Calculated properties

Calculations on orthorhombic AlGaN2(100) [wurtzite (11-20)] with an orthorhombic AlInN2(010) [wurtzite (10-10)] overlayer with r²SCAN+rVV10 with HSE06 band edges yield a band offset VBM(AlInN2) − VBM(AlGaN2) of 0.68 eV and a band offset CBM(AlInN2) − CBM(AlGaN2) of -1.19 eV.

With r²SCAN+rVV10 with HSE06 band edges, we obtain for C2/c SrGa4O7(100) on Fdd2 PtF4(010) a band offset VBM(SrGa4O7) − VBM(PtF4) of -0.86 eV and a band offset CBM(SrGa4O7) − CBM(PtF4) of 0.21 eV.

With r²SCAN+rVV10 with HSE06 band edges, we obtain for Fm-3m CaSe(100) on I-42m Cu2ZnSiTe4(001) a band offset VBM(CaSe) − VBM(Cu2ZnSiTe4) of -1.09 eV and a band offset CBM(CaSe) − CBM(Cu2ZnSiTe4) of 0.88 eV.

With r²SCAN+rVV10 with HSE06 band edges, we obtain for P63mc CdSe(0001)A on R-3 ZnGeO3(0001) a band offset VBM(CdSe) − VBM(ZnGeO3) of 2.26 eV and a band offset CBM(CdSe) − CBM(ZnGeO3) of -0.745 eV.

With r²SCAN+rVV10 with HSE06 band edges, we obtain for F-43m BeTe(110) on R3m GeTe(11-20) a band offset VBM(BeTe) − VBM(GeTe) of -0.548 eV and a band offset CBM(BeTe) − CBM(GeTe) of 1.13 eV.

Calculations on cubic YN(100) with a cubic BaTe(100) overlayer with r²SCAN+rVV10 with HSE06 band edges yield a band offset VBM(BaTe) − VBM(YN) of -0.526 eV and a band offset CBM(BaTe) − CBM(YN) of 0.453 eV.

With r²SCAN+rVV10 with HSE06 band edges, we obtain for chalcopyrite CuInTe2(001) with a trigonal HfS2(0001) overlayer a band offset VBM(HfS2) − VBM(CuInTe2) of -1.07 eV and a band offset CBM(HfS2) − CBM(CuInTe2) of -0.0513 eV.

With r²SCAN+rVV10 with HSE06 band edges, we obtain for cubic Dy2O3(110) with a cubic GaSb(110) overlayer (remark: 4f levels left out) a band offset VBM(GaSb) − VBM(Dy2O3) of 2.64 eV and a band offset CBM(GaSb) − CBM(Dy2O3) of -2.23 eV.

With r²SCAN+rVV10 with HSE06 band edges, we obtain for F-43m BeS(110) on R-3 ZnTiO3(0001) a band offset VBM(BeS) − VBM(ZnTiO3) of -0.282 eV and a band offset CBM(BeS) − CBM(ZnTiO3) of -0.964 eV.

Calculations on tetragonal BaTiO3(100) with a rhombohedral InSe(0001) overlayer with r²SCAN+rVV10 with HSE06 band edges yield a band offset VBM(InSe) − VBM(BaTiO3) of 1.57 eV and a band offset CBM(InSe) − CBM(BaTiO3) of -0.60 eV.

With r²SCAN+rVV10 with HSE06 band edges, we obtain for trigonal SrMg2As2(0001) with a cubic GaSb(111)A overlayer a band offset VBM(GaSb) − VBM(SrMg2As2) of 0.83 eV and a band offset CBM(GaSb) − CBM(SrMg2As2) of -0.42 eV.

Calculations on I-42d CuInSe2(103) on I-42d AgInS2(103), fit 3 with r²SCAN+rVV10 (remark: not checked against measurements) yield a band offset VBM(CuInSe2) − VBM(AgInS2) of 0.66 eV and a band offset CBM(CuInSe2) − CBM(AgInS2) of -0.11 eV.

Calculations on cubic Si(100) with a rhombohedral Sr3P2O8(0001) overlayer with r²SCAN+rVV10 with HSE06 band edges yield a band offset VBM(Sr3P2O8) − VBM(Si) of -3.23 eV and a band offset CBM(Sr3P2O8) − CBM(Si) of 3.19 eV.

Calculations on F-43m CdS(100) on I-42d MgGeAs2(001) with r²SCAN+rVV10 with HSE06 band edges (remark: not checked against measurements) yield a band offset VBM(CdS) − VBM(MgGeAs2) of -0.92 eV and a band offset CBM(CdS) − CBM(MgGeAs2) of -0.32 eV.

Calculations on Ibam Ba2ZnAs2(110) on P-4m2 InGaAs2(100) [zincblende (110)] with r²SCAN+rVV10 with HSE06 band edges yield a band offset VBM(Ba2ZnAs2) − VBM(InGaAs2) of 0.49 eV and a band offset CBM(Ba2ZnAs2) − CBM(InGaAs2) of 1.05 eV.

With r²SCAN+rVV10 with HSE06 band edges, we obtain for monoclinic ZnSiO3(100) with a TiO2(101) [P4_2/mnm] overlayer a band offset VBM(TiO2) − VBM(ZnSiO3) of 1.43 eV and a band offset CBM(TiO2) − CBM(ZnSiO3) of -0.75 eV.

Calculations on rock-salt NdN(100) with a cubic ZnS(110) overlayer with r²SCAN+rVV10 with HSE06 band edges (remark: 4f levels left out) yield a band offset VBM(ZnS) − VBM(NdN) of -1.34 eV and a band offset CBM(ZnS) − CBM(NdN) of 1.57 eV.

With r²SCAN+rVV10 with HSE06 band edges, we obtain for ferroelectric orthorhombic ZrO2(100) with a hexagonal CdSe(11-20) overlayer a band offset VBM(CdSe) − VBM(ZrO2) of 2.21 eV and a band offset CBM(CdSe) − CBM(ZrO2) of -1.83 eV.

Calculations on tetragonal BaTiO3(110) with a tetragonal Pb2ZrTiO6(100) [perovskite (110)] overlayer, coincidence cell 3 with r²SCAN+rVV10 with HSE06 band edges yield a band offset VBM(Pb2ZrTiO6) − VBM(BaTiO3) of 0.542 eV.

With r²SCAN+rVV10 with HSE06 band edges, we obtain for trigonal SnS2(0001) with a hexagonal ZnS(10-10) [4H polytype] overlayer a band offset VBM(ZnS) − VBM(SnS2) of 0.98 eV and a band offset CBM(ZnS) − CBM(SnS2) of 2.14 eV.

Calculations on cubic CdTe(111)B with an orthorhombic BaSi2O5(100) overlayer with r²SCAN+rVV10 with HSE06 band edges yield a band offset VBM(BaSi2O5) − VBM(CdTe) of -3.08 eV and a band offset CBM(BaSi2O5) − CBM(CdTe) of 2.31 eV.

With r²SCAN+rVV10 with HSE06 band edges, we obtain for R3m MoS2(0001) on P63mc BeO(0001)A a band offset VBM(MoS2) − VBM(BeO) of 1.75 eV and a band offset CBM(MoS2) − CBM(BeO) of -6.44 eV.

With r²SCAN+rVV10 with HSE06 band edges, we obtain for cubic AlAs(111)A with a cubic Rb2O(111) overlayer a band offset VBM(Rb2O) − VBM(AlAs) of 0.904 eV and a band offset CBM(Rb2O) − CBM(AlAs) of 1.67 eV.

Calculations on cubic Ge(110) with a pyrochlore Lu2Sn2O7(110) overlayer with r²SCAN+rVV10 with HSE06 band edges yield a band offset VBM(Lu2Sn2O7) − VBM(Ge) of -3.44 eV and a band offset CBM(Lu2Sn2O7) − CBM(Ge) of 0.337 eV.